First-principles data

Crystal & Case & Method & Adhesion energy between the two layers [J/m²] \\
\hline
GaInSe$_{2}$ & freestanding sheet, parallel-stacked bilayer, Se on top of Se & r2SCAN+D3(BJ) & 0.160 \\